First-principles data

Sc2Mn3Ru (C2/m) was studied in r²SCAN, where its quadrupole coupling size (Ru) equals 65.2 MHz and its highest NQR line (Ru) equals 17.9 MHz.
La2MgAu4Sn (P-3m1) was studied in r²SCAN, where its quadrupole coupling size (Mg) equals 14.7 MHz, its highest NQR line (Mg) equals 4.40 MHz, its field gradient Vzz (Sn) equals -9.22 ×10²¹ V/m² and its field gradient's asymmetry (Sn) equals 0.00.
Ir2MnGa (P4/mmm) was studied in r²SCAN, where its quadrupole coupling size (Ga) equals 8.34 MHz and its highest NQR line (Ga) equals 4.18 MHz.
RbK3Tl4Cl8 (R-3m) was studied in r2SCAN+rVV10, where its quadrupole coupling size (K) equals 0.285 MHz and its highest NQR line (K) equals 0.148 MHz.
Within r²SCAN, V3MnGa (C2/m) is found to have a quadrupole coupling size (Ga) of 18.3 MHz and a highest NQR line (Ga) of 9.59 MHz.
Sc3Ni2PdGa3 (P-62m) was studied in r²SCAN, where its quadrupole coupling size (Ni) equals 31.3 MHz, its highest NQR line (Ni) equals 15.6 MHz, its field gradient Vzz (Pd) equals 4.71 ×10²¹ V/m², its field gradient's asymmetry (Pd) equals 0.00, its quadrupole coupling size (Pd) equals 75.1 MHz and its highest NQR line (Pd) equals 22.5 MHz.
HfZrBi4 (P2/m) was studied in r2SCAN+rVV10, where its quadrupole coupling size (Zr) equals 8.44 MHz and its highest NQR line (Zr) equals 2.53 MHz.
Al(OH)2Cl·2H2O (C2/c) was studied in r2SCAN+rVV10, where its quadrupole coupling size (Cl) equals 2.59 MHz and its highest NQR line (Cl) equals 1.48 MHz.
Sc2Pt3In2 (C2/m) was studied in r²SCAN, where its quadrupole coupling size (In) equals 197 MHz and its highest NQR line (In) equals 32.3 MHz.
Ca2Au6Al3 (R-3c) was studied in r²SCAN, where its quadrupole coupling size (Al) equals 6.82 MHz and its highest NQR line (Al) equals 1.82 MHz.
BiCuW2O8 (P-1) was studied in r²SCAN, where its quadrupole coupling size (Cu) equals 43.2 MHz, its highest NQR line (Cu) equals 22.4 MHz, its field gradient Vzz (W) equals 20.9 ×10²¹ V/m² and its field gradient's asymmetry (W) equals 0.77.
B20 CoGe (P213) was studied in r²SCAN, where its quadrupole coupling size (Ge) equals 37.5 MHz and its highest NQR line (Ge) equals 6.25 MHz.
Ca3Co(CN)3 (P63/m) was studied in r²SCAN, where its quadrupole coupling size (N) equals 1.68 MHz and its highest NQR line (N) equals 1.66 MHz.
Sc2TiZnC (P4/mmm) was studied in r²SCAN, where its quadrupole coupling size (Ti) equals 93.8 MHz, its highest NQR line (Ti) equals 20.1 MHz, its field gradient Vzz (Zn) equals 0.75 ×10²¹ V/m², its field gradient's asymmetry (Zn) equals 0.00, its quadrupole coupling size (Zn) equals 2.21 MHz and its highest NQR line (Zn) equals 0.662 MHz.
Within r2SCAN+U, CoCr(PO4)2 (P21/m) is found to have a quadrupole coupling size (Cr) of 14.4 MHz and a highest NQR line (Cr) of 7.29 MHz.
MgZn2In (Amm2) was studied in r²SCAN, where its quadrupole coupling size (In) equals 125 MHz and its highest NQR line (In) equals 20.5 MHz.